Formula & Symmetry & Theory & Result \\
\hline
CrNiB & Cmcm & r²SCAN & largest atomic moment 1.71 μB; magnetisation 0.00 T; size of the spin polarisation at Fermi level 0.0 %; lead of parallel spins over the best other order -73 meV per magnetic atom \\
MnVO4 & Pc & r2SCAN+U & largest atomic moment 3.31 μB; magnetisation 0.77 T; lead of parallel spins over the best other order 7 meV per magnetic atom \\